CuAl₂/4H-SiC(0001̄) Schottky contact | r2SCAN with HSE06 band edges (remark: this method failed its lab check) | electron barrier: 2.31 eV | hole barrier: 0.83 eV
PtTe(0001) [R3̄m]/CaPdF₆(011̄2) [R3̄] | r2SCAN+rVV10 with HSE06 band edges (remark: this method failed a lab check: a barrier's change between two metals on one substrate) | electron barrier: 0.68 eV | hole barrier: 3.75 eV
AuAl₂/AlGaAs₂(110) Schottky contact | r2SCAN with HSE06 band edges (remark: this method failed a lab check: a barrier's change between two contacts on one III–V crystal; this method failed a lab check: a barrier's change between two nitrides or other such compounds on Si or Ge) | electron barrier: 0.97 eV | hole barrier: 0.77 eV
R-3m Ti8C5(01-12) on Fm-3m SrS(100) | r2SCAN+rVV10 with HSE06 band edges (remark: this method failed a lab check: a barrier's change between two metals on one substrate) | electron barrier: 0.493 eV | hole barrier: 2.92 eV
TaIr₃(110) [Pm3̄m]/CaBr₂(010) [Pnnm] | r2SCAN+rVV10 with HSE06 band edges (remark: this method failed a lab check: a barrier's change between two metals on one substrate) | electron barrier: 2.80 eV | hole barrier: 3.09 eV
P6/mmm TaB2(10-12) on Fm-3m BaTe(100) | r2SCAN+rVV10 with HSE06 band edges (remark: this method failed a lab check: a barrier's change between two metals on one substrate) | electron barrier: 0.264 eV | hole barrier: 1.78 eV
Ag(111) on MgGa2O4(001) (spinel structure) | r2SCAN+rVV10 with HSE06 band edges | electron barrier: 1.58 eV
HfN/H-terminated diamond(111) Schottky contact | r2SCAN with HSE06 band edges (remark: this method failed its lab check) | electron barrier: 4.26 eV | hole barrier: 1.04 eV
MoC(112̄0) [P6̄m2]/MoSe₂(0001) [P6₃/mmc] | r2SCAN+rVV10 with HSE06 band edges (remark: this method failed a lab check: a barrier's change between two metals on one substrate) | electron barrier: 0.40 eV | hole barrier: 1.00 eV
film of La₀.₆Hf₀.₄O₁.₇ on Si₃Ge | r2SCAN with hybrid band edges (remark: a learned potential made the glass; this method failed its lab check) | electron barrier: 2.049 eV | hole barrier: 2.704 eV
1L-GaS in contact with graphite | r2SCAN+rVV10 with HSE06 band edges (remark: this method failed a lab check: a barrier's change between two contacts, against spectra) | electron barrier: 1.00 eV | hole barrier: 2.27 eV
Au/CdSe(0001) Schottky contact | r2SCAN with HSE06 band edges (remark: this method failed a lab check: a barrier's change between two contacts on one III–V crystal; this method failed a lab check: a barrier's change between two nitrides or other such compounds on Si or Ge) | electron barrier: 0.569 eV | hole barrier: 0.846 eV [expt.: Au on CdSe: Schottky barrier for electrons = 0.49 eV (300 K, n-type)]
Ti₃Pd₅/BP(001) Schottky contact | r2SCAN with HSE06 band edges (remark: this method failed its lab check) | electron barrier: 1.21 eV | hole barrier: 0.74 eV
MoP on AlN(0001) | r2SCAN with HSE06 band edges (remark: this method failed its lab check) | electron barrier: 2.14 eV | hole barrier: 3.47 eV
V₃Sn(110) [Pm3̄n]/Si₃N₄(101̄0) [P31c] | r2SCAN+rVV10 with HSE06 band edges (remark: this method failed a lab check: a barrier's change between two metals on one substrate) | electron barrier: 3.39 eV | hole barrier: 2.76 eV
Bi(0001) on Pb-terminated tetragonal perovskite-structured PbTiO₃(100) | r2SCAN+rVV10 with HSE06 band edges | electron barrier: 1.97 eV